First-principles data

compound & space group & case & functional & remark & computed smallest direct gap [eV] \\
\hline
ordered Hf$_{0.2}$Ti$_{0.8}$S$_2$ & C2/m & - & EV93 & - & 0.409 \\
YSc3O8 & Cm & -1.6% biaxial strain in the (010) plane & WC & - & 3.550 \\
K$_2$NaH$_2$F & Cm & -2.4% biaxial strain in the (001) plane & r²SCAN+D3(BJ) & - & 4.028 \\
Hf$_2$S$_2$SeTe & Cm & at 4 GPa & HSE06+D3(BJ) & doubtful & 0.496 \\